Sc2O2S (P63/mmc); r2SCAN; isochoric heat capacity (50 K) 7.0 J/(mol K); isochoric heat capacity (100 K) 34.5 J/(mol K); isochoric heat capacity (200 K) 79.0 J/(mol K); isochoric heat capacity (298 K) 99.5 J/(mol K); isochoric heat capacity (600 K) 117.5 J/(mol K); isochoric heat capacity (1000 K) 122.0 J/(mol K)
ordered Ta0.8Nb0.2Ir (P4/mmm); r2SCAN; energy above hull 8 meV/atom; cohesive energy 8.03 eV/atom; states at Fermi level 0.70 per eV per atom; unenhanced Sommerfeld coefficient 3.32 mJ/(mol K²); density 18.64 g/cm³; formation energy with spin-orbit coupling -0.641 eV/atom
Pd3 Pt1 (Cmmm); r2SCAN; energy above hull 0.0 meV/atom; cohesive energy 4.52 eV/atom; states at Fermi level 1.46 per eV per atom; unenhanced Sommerfeld coefficient 13.72 mJ/(mol K²); density 14.21 g/cm³; formation energy with spin-orbit coupling -0.030 eV/atom
Bi2 La1 Y2 (P4/mbm); r2SCAN+rVV10; energy above hull 79 meV/atom; cohesive energy 4.52 eV/atom; states at Fermi level 0.38 per eV per atom; unenhanced Sommerfeld coefficient 4.45 mJ/(mol K²); density 7.90 g/cm³; formation energy with spin-orbit coupling -0.895 eV/atom
Zr6CuAs2, (10-10) film, about 13 Å thick (on the ordered crystal's own axes), with Ti for the outermost Zr; PBEsol+DMFT; electronic heat capacity coefficient γ 18.558 mJ/(mol K²)
La4YTe5 (I4/m); r2SCAN+rVV10; energy above hull 13 meV/atom; cohesive energy 5.15 eV/atom; states at Fermi level 0.68 per eV per atom; unenhanced Sommerfeld coefficient 16.1 mJ/(mol K²); density 6.51 g/cm³; formation energy with spin-orbit coupling -1.769 eV/atom
Cu2 Sc1 Zr2 (P4/mbm); r2SCAN; energy above hull 77 meV/atom; cohesive energy 4.75 eV/atom; states at Fermi level 1.04 per eV per atom; unenhanced Sommerfeld coefficient 12.30 mJ/(mol K²); density 6.31 g/cm³
glassy Si0.68Mg0.26B0.06O0.77N0.63; r2SCAN+rVV10 (remark: a learned potential made the glass); vibrational entropy at 300 K 1.54 k_B per atom; zero-point energy 102 meV/atom
HfTiN (I41md); r2SCAN, quasi-harmonic to first order, at constant pressure, with the electrons' part, if any; heat capacity at constant pressure at 300 K by r2SCAN 62.4 J/(mol K)
Co1 Ga3 Hf2 (Cm); r2SCAN; energy above hull 59 meV/atom; cohesive energy 4.80 eV/atom; states at Fermi level 0.43 per eV per atom; unenhanced Sommerfeld coefficient 6.00 mJ/(mol K²); density 10.71 g/cm³; formation energy with spin-orbit coupling -0.469 eV/atom
Hf4 N4 Nb1 (I4/m), at a pressure of 20 GPa; PBEsol+DMFT; electronic heat capacity coefficient γ 7.389 mJ/(mol K²)
Ge1 Ir1 Ti1 (P-6m2), ε_[0001] = -1.5%, uniaxial; PBEsol+DMFT; electronic heat capacity coefficient γ 4.890 mJ/(mol K²)
Cu1 Hf1 Mg14 (Amm2); r2SCAN; energy above hull 85 meV/atom; cohesive energy 2.08 eV/atom; states at Fermi level 0.39 per eV per atom; unenhanced Sommerfeld coefficient 14.9 mJ/(mol K²); density 2.83 g/cm³; formation energy with spin-orbit coupling 0.062 eV/atom
Au4 Bi3 In2 (C2/m); r2SCAN+rVV10; energy above hull 101 meV/atom; cohesive energy 3.15 eV/atom; states at Fermi level 0.42 per eV per atom; unenhanced Sommerfeld coefficient 8.82 mJ/(mol K²); density 12.36 g/cm³; formation energy with spin-orbit coupling -0.017 eV/atom
B1 Fe1 Mo1 (Cmcm); r2SCAN; energy above hull 54 meV/atom; cohesive energy 5.82 eV/atom; states at Fermi level 0.43 per eV per atom; unenhanced Sommerfeld coefficient 3.06 mJ/(mol K²); density 8.31 g/cm³
CsCl-type ScCu; PBEsol; mean linear thermal expansion coefficient at 300 K 13.13 10⁻⁶/K; mean Grüneisen parameter at 300 K 1.580; heat capacity at constant pressure at 300 K 49.54 J/(mol K); entropy at 298.15 K 74.70 J/(mol K)
Nb3W3Mo3MnFe2 (Imm2); PBEsol+DMFT; electronic heat capacity coefficient γ 54.66 mJ/(mol K²)
Si1 Ti5 (Cmmm), at a pressure of 5 GPa; PBEsol+DMFT; electronic heat capacity coefficient γ 17.652 mJ/(mol K²)
Ba5P2O2 (Ima2); r2SCAN+rVV10; isochoric heat capacity (50 K) 95.4 J/(mol K); isochoric heat capacity (100 K) 157.5 J/(mol K); isochoric heat capacity (200 K) 199.8 J/(mol K); isochoric heat capacity (298 K) 212.4 J/(mol K); isochoric heat capacity (600 K) 221.4 J/(mol K); isochoric heat capacity (1000 K) 223.2 J/(mol K)
LaHfRh (P4/nmm); r2SCAN; energy above hull 0.0 meV/atom; cohesive energy 5.89 eV/atom; states at Fermi level 0.99 per eV per atom; unenhanced Sommerfeld coefficient 6.99 mJ/(mol K²); density 9.58 g/cm³; formation energy with spin-orbit coupling -0.645 eV/atom
Ga(IO3)3 (P63); r2SCAN, harmonic; ratio of the lowest phonon gap's upper edge to its lower (1 if there is no gap) by r2SCAN 1.08; zero-point energy by r2SCAN 66.3 meV per atom; vibrational entropy at 298 K by r2SCAN 291 J/(mol K)
Co2 Ni1 W1(100) surface (I-4m2), 5.3 Å slab; PBEsol+DMFT; electronic heat capacity coefficient γ 55.52 mJ/(mol K²)
Ag2 Mn1 S3 (Cc); r2SCAN; energy above hull 99 meV/atom; cohesive energy 3.33 eV/atom; states at Fermi level 0.39 per eV per atom; unenhanced Sommerfeld coefficient 5.52 mJ/(mol K²); density 4.69 g/cm³
cubic perovskite cesium calcium fluoride (CsCaF3) (Pm-3m); r2SCAN; isochoric heat capacity (50 K) 38.0 J/(mol K); isochoric heat capacity (100 K) 73.5 J/(mol K); isochoric heat capacity (200 K) 104.0 J/(mol K); isochoric heat capacity (298 K) 114.0 J/(mol K); isochoric heat capacity (600 K) 122.0 J/(mol K); isochoric heat capacity (1000 K) 123.5 J/(mol K)
glassy B30C35N19Si16 (2.620 g/cm3); r2SCAN+rVV10 (remark: a learned potential made the glass); vibrational entropy at 300 K 0.947 k_B per atom; zero-point energy 129 meV/atom
CrNi3Pd12 (P4/mmm); r2SCAN; energy above hull 48 meV/atom; cohesive energy 4.17 eV/atom; states at Fermi level 1.31 per eV per atom; unenhanced Sommerfeld coefficient 49.3 mJ/(mol K²); density 11.01 g/cm³
Ga1 La6 Mg5 (Cmmm); r2SCAN; energy above hull 19 meV/atom; cohesive energy 3.12 eV/atom; states at Fermi level 0.97 per eV per atom; unenhanced Sommerfeld coefficient 27.5 mJ/(mol K²); density 4.64 g/cm³
In1 N1 Zr4 (P2/m); r2SCAN; energy above hull 89 meV/atom; cohesive energy 5.79 eV/atom; states at Fermi level 0.56 per eV per atom; unenhanced Sommerfeld coefficient 7.98 mJ/(mol K²); density 6.98 g/cm³
glassy Te40As28Se24Sb8; r2SCAN+rVV10 (remark: a learned potential made the glass); vibrational entropy at 300 K 5.56 k_B per atom; zero-point energy 21.3 meV/atom
Au1 Ba1 Pt1 Zn2 (I4mm); r2SCAN; energy above hull 33 meV/atom; cohesive energy 3.44 eV/atom; states at Fermi level 0.43 per eV per atom; unenhanced Sommerfeld coefficient 5.00 mJ/(mol K²); density 10 g/cm³; formation energy with spin-orbit coupling -0.613 eV/atom
Fr2EuF4 (I4/mmm); r2SCAN; energy above hull 2 meV/atom; states at Fermi level 0.40 per eV per atom; unenhanced Sommerfeld coefficient 6.51 mJ/(mol K²); density 6.41 g/cm³; formation energy with spin-orbit coupling -3.329 eV/atom
Sn1 Y6 Zn5 (Cmmm); r2SCAN; energy above hull 45 meV/atom; cohesive energy 3.40 eV/atom; states at Fermi level 0.80 per eV per atom; unenhanced Sommerfeld coefficient 22.7 mJ/(mol K²); density 5.80 g/cm³; formation energy with spin-orbit coupling -0.459 eV/atom